Calculated properties

| formula | symmetry | case | method | result | measured |
|---|---|---|---|---|---|
| ordered Ba0.5Sr0.5Co2P4 | P4/mmm, #123 | at 6 GPa | PBEsol+DMFT | electronic heat capacity coefficient γ 11.508 mJ/(mol K²) | - |
| TaNbPd4 | Pmmm | - | DFT (r2SCAN) | energy above hull 1 meV/atom; cohesive energy 5.58 eV/atom; states at Fermi level 0.58 per eV per atom; unenhanced Sommerfeld coefficient 8.28 mJ/(mol K²); density 12.44 g/cm³; formation energy with spin-orbit coupling -0.444 eV/atom | - |
| TaNbMn2 | P4/mmm | on the lattice of HfNbMn2 | PBEsol+DMFT | electronic heat capacity coefficient γ 3.824 mJ/(mol K²) | - |
| Zr4SiTe5 | C2/m, #12 | - | r2SCAN+rVV10 | energy above hull 50 meV/atom; cohesive energy 5.14 eV/atom; states at Fermi level 0.42 per eV per atom; unenhanced Sommerfeld coefficient 10.0 mJ/(mol K²); density 6.31 g/cm³; formation energy with spin-orbit coupling -1.007 eV/atom | - |
| MnGaAm3S7 | P63 | - | DFT (r2SCAN) | energy above hull 14 meV/atom; cohesive energy 4.41 eV/atom; states at Fermi level 0.47 per eV per atom; unenhanced Sommerfeld coefficient 13.4 mJ/(mol K²); density 6.80 g/cm³; formation energy with spin-orbit coupling -1.634 eV/atom | - |
| Ga3AlSe4 | P63mc | - | r2SCAN+rVV10 | isochoric heat capacity (50 K) 61.6 J/(mol K); isochoric heat capacity (100 K) 121.6 J/(mol K); isochoric heat capacity (200 K) 170.4 J/(mol K); isochoric heat capacity (298 K) 184.8 J/(mol K); isochoric heat capacity (600 K) 196.0 J/(mol K); isochoric heat capacity (1000 K) 198.4 J/(mol K) | - |
| Co7Zr4Ge6 | Im-3m, #229 | - | DFT (r2SCAN) | energy above hull 0.0 meV/atom; cohesive energy 5.19 eV/atom; states at Fermi level 0.40 per eV per atom; unenhanced Sommerfeld coefficient 16.0 mJ/(mol K²); density 8.32 g/cm³ | - |
| bis(thiourea) cadmium thiocyanate (Cd(CH4N2S)2(SCN)2) | P-1, #2 | - | r2SCAN+rVV10 | isochoric heat capacity (50 K) 90 J/(mol K); isochoric heat capacity (100 K) 161 J/(mol K); isochoric heat capacity (200 K) 246 J/(mol K); isochoric heat capacity (298 K) 306 J/(mol K); isochoric heat capacity (600 K) 407 J/(mol K); isochoric heat capacity (1000 K) 472 J/(mol K) | - |
| AgNi5 | P4/mmm, #123 | on the lattice of Ni5Cu | PBEsol+DMFT | electronic heat capacity coefficient γ 92.40 mJ/(mol K²) | - |
| Cu2Rh | P-3m1, #164 | - | DFT (r2SCAN) | energy above hull 34 meV/atom; cohesive energy 4.38 eV/atom; states at Fermi level 0.54 per eV per atom; unenhanced Sommerfeld coefficient 3.84 mJ/(mol K²); density 10.25 g/cm³ | - |
| PdRuO4 | Cmmm | - | DFT (r2SCAN) | energy above hull 0.0 meV/atom; cohesive energy 4.47 eV/atom; states at Fermi level 0.30 per eV per atom; unenhanced Sommerfeld coefficient 4.20 mJ/(mol K²); density 7.06 g/cm³ | - |
| Ni6O7 | P-1 | - | r2SCAN+U | isochoric heat capacity (50 K) 20 J/(mol K); isochoric heat capacity (100 K) 86 J/(mol K); isochoric heat capacity (200 K) 198 J/(mol K); isochoric heat capacity (298 K) 254 J/(mol K); isochoric heat capacity (600 K) 304 J/(mol K); isochoric heat capacity (1000 K) 316 J/(mol K) | - |
| x-dicalcium silicate (Ca2SiO4) | - | - | DFT (r2SCAN) | isochoric heat capacity (50 K) 18.2 J/(mol K); isochoric heat capacity (100 K) 52.5 J/(mol K); isochoric heat capacity (200 K) 99.4 J/(mol K); isochoric heat capacity (298 K) 125.3 J/(mol K); isochoric heat capacity (600 K) 157.5 J/(mol K); isochoric heat capacity (1000 K) 168.0 J/(mol K) | Ca2SiO4 (phase not stated): heat capacity 128.8 J/(mol K) (single crystal, 298 K) |
| Hg3AsS4Br | P63mc, #186 | - | DFT (r2SCAN) | isochoric heat capacity (50 K) 99.9 J/(mol K); isochoric heat capacity (100 K) 149.4 J/(mol K); isochoric heat capacity (200 K) 195.3 J/(mol K); isochoric heat capacity (298 K) 209.7 J/(mol K); isochoric heat capacity (600 K) 220.5 J/(mol K); isochoric heat capacity (1000 K) 223.2 J/(mol K) | - |
| Hg2Ba3P4 | C2/m, #12 | - | r2SCAN+rVV10 | energy above hull 28 meV/atom; cohesive energy 3.39 eV/atom; states at Fermi level 0.08 per eV per atom; unenhanced Sommerfeld coefficient 1.71 mJ/(mol K²); density 6.32 g/cm³; formation energy with spin-orbit coupling -0.918 eV/atom | - |
| Mg6PdAu5 | Immm | - | DFT (r2SCAN) | energy above hull 0.0 meV/atom; cohesive energy 3.25 eV/atom; states at Fermi level 0.28 per eV per atom; unenhanced Sommerfeld coefficient 7.9 mJ/(mol K²); density 9.97 g/cm³; formation energy with spin-orbit coupling -0.636 eV/atom | - |
| TaMoSe4 | Pm | - | PBEsol+DMFT | electronic heat capacity coefficient γ 7.014 mJ/(mol K²) | - |
| Ca2Rh4ZnAs3 | P-4m2 | - | DFT (r2SCAN) | energy above hull 32 meV/atom; cohesive energy 4.43 eV/atom; states at Fermi level 0.48 per eV per atom; unenhanced Sommerfeld coefficient 11.3 mJ/(mol K²); density 7.39 g/cm³ | - |
| Ti2CTe | P63/mmc | - | DFT (r2SCAN) | energy above hull 88 meV/atom; cohesive energy 5.65 eV/atom; states at Fermi level 0.32 per eV per atom; unenhanced Sommerfeld coefficient 3.00 mJ/(mol K²); density 6.47 g/cm³; formation energy with spin-orbit coupling -0.834 eV/atom | - |
| PtCa3Sr | Cm, #8 | - | DFT (r2SCAN) | energy above hull 41 meV/atom; cohesive energy 3.22 eV/atom; states at Fermi level 0.54 per eV per atom; unenhanced Sommerfeld coefficient 6.40 mJ/(mol K²); density 3.80 g/cm³; formation energy with spin-orbit coupling -0.459 eV/atom | - |
| Rh4Mg4Ca3 | Immm, #71 | - | DFT (r2SCAN) | energy above hull 92 meV/atom; cohesive energy 3.50 eV/atom; states at Fermi level 0.42 per eV per atom; unenhanced Sommerfeld coefficient 10.8 mJ/(mol K²); density 4.65 g/cm³ | - |
| PdNi3 | I4/mmm, #139 | - | PBEsol+DMFT | electronic heat capacity coefficient γ 92.36 mJ/(mol K²) | - |
| B2 CoTi | Pm-3m, #221 | - | DFT (r2SCAN) | vibrational entropy (50 K) 2.0 J/(mol K); vibrational entropy (100 K) 12.6 J/(mol K); vibrational entropy (200 K) 36.4 J/(mol K); vibrational entropy (298 K) 53.8 J/(mol K); vibrational entropy (600 K) 87.0 J/(mol K); vibrational entropy (1000 K) 112.2 J/(mol K) | - |
| NaIO2F2 | Cmcm | - | DFT (r2SCAN) | vibrational entropy (50 K) 21.0 J/(mol K); vibrational entropy (100 K) 56.4 J/(mol K); vibrational entropy (200 K) 118.2 J/(mol K); vibrational entropy (298 K) 164.4 J/(mol K); vibrational entropy (600 K) 257.4 J/(mol K); vibrational entropy (1000 K) 331.2 J/(mol K) | - |